First-principles data

monoclinic La$_4$IrTe$_2$Se [P2/m]
functional: r²SCAN+rVV10
bulk modulus: 63 GPa

monoclinic La$_3$IrIn [P2$_1$/m]
functional: DFT (r2SCAN)
ε′(633 nm): -1.3
imaginary part of the dielectric function at 633 nm: 21

cubic PuOs$_2$ [Fd$\bar{3}$m], 189Os Mössbauer resonance
functional: DFT (r2SCAN)
Os isomer shift relative to a ¹⁸⁹Ir source: -1.51 mm/s

orthorhombic Sr$_2$Al$_2$O$_5$ [Ima2], native O interstitial, at the allowed chemical potentials that minimize its formation energy
functional: r²SCAN with HSE06 band edges
remark: further charges may be stable
midgap formation energy: -1.11 eV

monoclinic perovskite BiMnO$_3$ [C2/c]
functional: r²SCAN+U
E above hull: 23 meV/atom
formation energy per atom including spin-orbit coupling: -1.594 eV/atom

tetragonal SrRh$_2$F$_{11}$ [I4/mcm], (110) face, terminated by 4 F, with Rh$_2$F$_3$ (out of Rh$_2$F$_4$) and 4 F beneath, from the bulk band edges
functional: hybrid DFT (HSE06)
E$_{vac}$ − E$_{VBM}$: 9.12 eV

tetragonal CaAgYZn [P4mm]
functional: DFT (r2SCAN)
e-ph resistivity at 300 K (I ∥ ab): 29.30 μΩ cm
phonon-limited resistivity along the c axis at 300 K: 37.64 μΩ cm
e-ph coupling constant: 0.386
mean free path of electrons at 300 K: 5.497 nm

MgGa2GeN4 [Pmn21]
functional: G0W0 with the Wannier-Mott model (from r²SCAN)
lowest direct excitonic transition energy from G₀W₀ and the Bethe–Salpeter equation: 3.91 eV

Al5C3N [P63/mmc], N on C's site, site 4f at 1/3 2/3 0.14
functional: r²SCAN with HSE06 band edges
remark: further charges may be stable
(+1/0) level relative to the valence band maximum: 2.30 eV
(+1/0) level's depth below the conduction band minimum: 0.02 eV

orthorhombic Mg$_2$TiS$_4$ [Cmmm]
functional: DFT (r2SCAN)
magnetic moment: 0.00 μ_B/atom

Th2BTe [R-3m]
functional: r²SCAN+rVV10
bulk modulus: 94 GPa

tetragonal Sc$_3$HfZn$_2$ [P4/mmm]
functional: DFT (r2SCAN)
450 nm reflectance: 45 %
550 nm reflectance: 47 %
633 nm reflectance: 49 %
650 nm reflectance: 49 %